Computed values

formula, symmetry, functional, result
Rb₂RuCl₅Br, No. 107, r²SCAN, cell volume (Z = 2) 508.6 Å³; volume per atom 28.26 Å³
TiSn₄O₁₀, No. 113, r2SCAN+rVV10, unit cell volume 350.1 Å³; number of atoms in the cell 30; volume per atom 11.67 Å³
La₂N, No. 164, r2SCAN+rVV10, cell volume (Z = 1) 77.85 Å³; volume per atom 25.95 Å³
Ti₅In₂, No. 12, r²SCAN, unit cell volume (14 atoms) 258.4 Å³; volume per atom 18.46 Å³
B1 PbS, -, PBE, volume of the conventional unit cell (8 atoms) 216.9 Å³
GeBiSbSe₄, No. 160, LDA, unit cell volume (hexagonal axes) 523.7 Å³; number of atoms in the cell 21
Ni, Im-3m, PBE, cell volume 21.94 Å³; number of atoms in the cell 2
CoRh₃As₄S₄, No. 146, r²SCAN, "volume of the unit cell (hexagonal axes, Z = 3) 570.3 Å³; volume per atom 15.84 Å³"
V₃Cr₂Al, No. 123, r²SCAN, volume of the unit cell (Z = 1) 80.70 Å³
CoTe, No. 194, r2SCAN+rVV10, cell volume (Z = 2) 73.32 Å³
BaBeI4, Pnma, r2SCAN+rVV10, volume of the unit cell 968.6 Å³; number of formula units Z 4; volume per atom 40.36 Å³
BN, No. 67, r2SCAN+D4, volume of the conventional unit cell 222.0 Å³; number of atoms in the cell 24